DFT results

When NaSc₂TaC₂ (P6₃/mmc) is calculated with r2SCAN meta-GGA, the magnetic moment per atom is 0.10 μ_B/atom.
We ran HSE06 hybrid DFT on CsTl₄I₅ (P4/mmm) and found that its calculated band gap is 2.51 eV.